DFT results

Q: What does hybrid DFT (HSE06) give for CaFe$_2$S$_4$ (I4/m)?
A: The net magnetic moment is 0.00 μB/formula unit.

Task: estimate the DFT (r2SCAN) result for FeB (Cmcm).
Answer: net magnetic moment 1.9 μB/formula unit